Calculated properties

Within DFT-r2SCAN, Eu3Rh4Pb13 [Pm-3n] is found to have a distance to the convex hull of 0.0 meV atom⁻¹, a cohesion energy of 3.63 eV/atom, a density of states at the Fermi level of 0.57 per eV per atom, a bare Sommerfeld coefficient of 26.8 mJ/(mol K²), a volumetric mass density of 11.4 g/cm3 and a SOC-corrected formation energy of -0.382 eV/atom.
Sr3Fe2O5 [Immm] was studied in a learned potential, harmonic, on a structure that the potential relaxed and DFT didn't, where its edge ratio ν_high/ν_low of the lowest-lying vibrational band gap predicted by an ML potential (1 for a gapless spectrum) equals 1, its zero-point vibrational energy (ZPVE) from a machine-learning interatomic potential equals 49.5 meV atom⁻¹ and its vibrational entropy at 298 K from a machine-learning potential equals 241 J/(mol K).
Cr5Sb4 [I4/m] was studied in DFT-r2SCAN, where its distance to the convex hull equals 124 meV atom⁻¹, its cohesion energy equals 3.08 eV/atom, its density of states at the Fermi level equals 0.50 per eV per atom, its bare Sommerfeld coefficient equals 10.62 mJ/(mol K²), its volumetric mass density equals 6.61 g/cm3 and its SOC-corrected formation energy equals -0.008 eV/atom.
Au3Ni [P6_3/mmc] was studied in PBEsol+DMFT, where its Sommerfeld coefficient γ equals 11.036 mJ/(mol K²).
Within DFT-r2SCAN, NpRh3Zn2 [P-3m1] is found to have a distance to the convex hull of 0.0 meV atom⁻¹, a cohesion energy of 4.52 eV/atom, a density of states at the Fermi level of 0.48 per eV per atom, a bare Sommerfeld coefficient of 6.78 mJ/(mol K²), a volumetric mass density of 12.12 g/cm3 and a SOC-corrected formation energy of -0.589 eV/atom.
Mn2Ga3 [P-3m1] was studied in DFT-r2SCAN, where its distance to the convex hull equals 53 meV atom⁻¹, its cohesion energy equals 3.15 eV/atom, its density of states at the Fermi level equals 0.34 per eV per atom, its bare Sommerfeld coefficient equals 4.05 mJ/(mol K²) and its volumetric mass density equals 6.63 g/cm3.
Within PBEsol+DMFT, 1T-VTe2 [P-3m1] is found to have a Sommerfeld coefficient γ of 15.129 mJ/(mol K²).
Within r²SCAN+U, PbFe3(PO4)(SO4)(OH)6 [R3m] is found to have a phonon entropy at 50 K of 39 J/(mol K), a phonon entropy at 100 K of 112 J/(mol K), a phonon entropy at 200 K of 265 J/(mol K), a phonon entropy at 298 K of 400 J/(mol K), a phonon entropy at 600 K of 718 J/(mol K) and a phonon entropy at 1000 K of 996 J/(mol K).
CeMgPdGe2 [I-4m2] was studied in DFT-r2SCAN, where its distance to the convex hull equals 0.0 meV atom⁻¹, its cohesion energy equals 4.29 eV/atom, its density of states at the Fermi level equals 0.26 per eV per atom, its bare Sommerfeld coefficient equals 3.05 mJ/(mol K²) and its volumetric mass density equals 6.99 g/cm3.
Within DFT-r2SCAN, Y4MgAl12 [Im-3m] is found to have a distance to the convex hull of 60 meV atom⁻¹, a cohesion energy of 3.99 eV/atom, a density of states at the Fermi level of 0.46 per eV per atom, a bare Sommerfeld coefficient of 18.4 mJ/(mol K²) and a volumetric mass density of 3.45 g/cm3.
Nb2PtSe2S4 [C2/m] was studied in r²SCAN+rVV10, where its isochoric heat capacity CV at T = 50 K equals 45.9 J/(mol K), its isochoric heat capacity CV at T = 100 K equals 109.8 J/(mol K), its isochoric heat capacity CV at T = 200 K equals 178.2 J/(mol K), its isochoric heat capacity CV at T = 298 K equals 200.7 J/(mol K), its isochoric heat capacity CV at T = 600 K equals 217.8 J/(mol K) and its isochoric heat capacity CV at T = 1000 K equals 222.3 J/(mol K).
Within DFT-r2SCAN, Ca2Au5Ga2 [P4/mmm] is found to have a distance to the convex hull of 60 meV atom⁻¹, a cohesion energy of 3.58 eV/atom, a density of states at the Fermi level of 0.32 per eV per atom, a bare Sommerfeld coefficient of 6.75 mJ/(mol K²), a volumetric mass density of 11.08 g/cm3 and a SOC-corrected formation energy of -0.589 eV/atom.
Within PBEsol+DMFT, Co2AlSi2 [P-3m1] is found to have a Sommerfeld coefficient γ of 3.970 mJ/(mol K²).
Within r²SCAN+rVV10, La2SbP [R-3m] is found to have a distance to the convex hull of 30 meV atom⁻¹, a cohesion energy of 5.34 eV/atom, a density of states at the Fermi level of 0.08 per eV per atom, a bare Sommerfeld coefficient of 0.76 mJ/(mol K²), a volumetric mass density of 5.76 g/cm3 and a SOC-corrected formation energy of -1.644 eV/atom.
Ni2AuAl [Pmmn] was studied in DFT-r2SCAN, where its distance to the convex hull equals 72 meV atom⁻¹, its cohesion energy equals 4.39 eV/atom, its density of states at the Fermi level equals 0.41 per eV per atom, its bare Sommerfeld coefficient equals 3.92 mJ/(mol K²), its volumetric mass density equals 11.07 g/cm3 and its SOC-corrected formation energy equals -0.333 eV/atom.
TiWCrMn [F-43m] was studied in DFT-r2SCAN, where its distance to the convex hull equals 97 meV atom⁻¹, its cohesion energy equals 4.83 eV/atom, its density of states at the Fermi level equals 0.57 per eV per atom, its bare Sommerfeld coefficient equals 5.36 mJ/(mol K²), its volumetric mass density equals 10.5 g/cm3 and its SOC-corrected formation energy equals 0.019 eV/atom.
Ti2MnFeIr2Al2 [P-4m2] was studied in PBEsol+DMFT, where its Sommerfeld coefficient γ equals 30.384 mJ/(mol K²).
Within DFT-r2SCAN, LiCa3OsO6 [R-3c] is found to have an isochoric heat capacity CV at T = 50 K of 29 J/(mol K), an isochoric heat capacity CV at T = 100 K of 95 J/(mol K), an isochoric heat capacity CV at T = 200 K of 180 J/(mol K), an isochoric heat capacity CV at T = 298 K of 220 J/(mol K), an isochoric heat capacity CV at T = 600 K of 257 J/(mol K) and an isochoric heat capacity CV at T = 1000 K of 268 J/(mol K).
amorphous HfGeOx (Hf:Ge = 92:8) was studied in r²SCAN+rVV10 (remark: a learned potential made the glass), where its phonon entropy Sph (T = 300 K) equals 2.42 k_B per atom and its E_ZPE equals 68.5 meV atom⁻¹.
Within PBEsol+DMFT, Ti2PtNiAl2 [P-6m2] is found to have a Sommerfeld coefficient γ of 14.616 mJ/(mol K²).
Mg2ZnSe2S [Cmc21] was studied in DFT-r2SCAN, where its phonon entropy at 50 K equals 21.6 J/(mol K), its phonon entropy at 100 K equals 63.0 J/(mol K), its phonon entropy at 200 K equals 136.2 J/(mol K), its phonon entropy at 298 K equals 188.4 J/(mol K), its phonon entropy at 600 K equals 288.0 J/(mol K) and its phonon entropy at 1000 K equals 363.6 J/(mol K).
amorphous Ni67Zr33 was studied in DFT-r2SCAN (remark: a learned potential made the glass; some cells are partly ordered), where its phonon entropy Sph (T = 300 K) equals 4.08 k_B per atom and its E_ZPE equals 30.9 meV atom⁻¹.
Within PBEsol+DMFT, IrMn2Al3 [P4/mmm] is found to have a Sommerfeld coefficient γ of 72.00 mJ/(mol K²).
Within PBEsol+DMFT, L12-ordered Ni3Co is found to have a Sommerfeld coefficient γ of 113.04 mJ/(mol K²).